Calculated properties

compound  space group  system  method  lattice specific heat at 298 K in the harmonic approximation (r2SCAN) [J/(mol K)]  experiment
hexagonal C6 Cs1  P6/mmm  -  r2SCAN, harmonic, at constant volume  79.1  -
Nb12SnGe3  Fm-3  -  r2SCAN, harmonic, at constant volume  381  -
wurtzite GaP  P63mc  -  r2SCAN, harmonic, at constant volume  43.4  GaP (F-43m): heat capacity 44.11 J/(mol K) (298.15 K)
tetragonal N3 Y1 Zr2  I4/mmm  -  r2SCAN, harmonic, at constant volume  121.2  -
orthorhombic C2 Ga1 Ta4  Cmcm  -  r2SCAN, harmonic, at constant volume  143.5  -
trigonal Al2 C1 S1  P-3m1  -  r2SCAN+rVV10, harmonic, at constant volume  72.0  -
tetragonal Co4 Mn3 Si1  I4/mmm  -  r2SCAN, harmonic, at constant volume  176.8  -
trigonal Nb2CH  P3m1  -  r2SCAN, harmonic, at constant volume  61.6  -
cubic Mn2 Se4 Zn1  Fd-3m  -  r2SCAN, harmonic, at constant volume  166.6  -
monoclinic As3 Cd2 Sb1 Sn2  C2  -  r2SCAN+rVV10, harmonic, at constant volume  191.2  -
orthorhombic Mo1 V1 Zr1  Imma  -  r2SCAN, harmonic, at constant volume  69.9  -
tetragonal Ni2 Sc2 Sn1  P4/mbm  -  r2SCAN, harmonic, at constant volume  118.5  -
orthorhombic Ba1 Ga2 Se4  Cccm  -  r2SCAN, harmonic, at constant volume  166.6  -
monoclinic C4 Hf4 Zr1  C2/m  -  r2SCAN, harmonic, at constant volume  173.7  -
HfZrN2  R-3m  -  r2SCAN, harmonic, at constant volume  79.2  -
ZrSb2  I4/mcm  -  r2SCAN, harmonic, at constant volume  72.0  -
rhombohedral Al6 La4 O24 Si1 Sr4 W1  R3  -  r2SCAN, harmonic, at constant volume  748  -
triclinic Al3 Ca3 N5  P-1  -  r2SCAN+rVV10, harmonic, at constant volume  196  -
Mg2SiO4  Fd-3m  -  r2SCAN, harmonic, at constant volume  114.1  heat capacity 113 J/(mol K) (ringwoodite, 300 K)
orthorhombic O3 Sr1 Zn2  Cmc21  -  r2SCAN, harmonic, at constant volume  124.2  -
YBe2  Fd-3m  -  r2SCAN, harmonic, at constant volume  63.6  -
monoclinic Ba2 Cs1 O8 Tl1 V2  P21  -  r2SCAN, harmonic, at constant volume  280  -
monoclinic Cu2 S2 Se2 Si1 Zn1  C2  element: Zn  r2SCAN, harmonic, at constant volume  180.0  -
monoclinic Cs8 In2 O7  P21/c  -  r2SCAN, harmonic, at constant volume  391  -